Calculated properties

PBEsol run on LaYAl2O6 (I-42m) finished: unit cell volume = 208.3 Å³, number of formula units Z = 2
r2SCAN run on Ti2FeIn2 (I4/mmm) finished: unit cell volume (10 atoms) = 183.2 Å³, volume per atom = 18.32 Å³
r2SCAN run on Co₂OBr₂ (I4̄m2) finished: unit cell volume (10 atoms) = 205.6 Å³
PBEsol run on Rb₂LiGaF₆ (Fm3̄m) finished: unit cell volume (40 atoms) = 542.4 Å³